Calculated properties

When P-3m1 CaMg2Sb2(0001) on P42/mnm SnO2(100) is calculated with r²SCAN+rVV10, the interfacial work of separation is 1.14 J m⁻², the closest atomic contact across the interface is 1.95 angstrom and the potential step due to the interface dipole is -1.96 eV.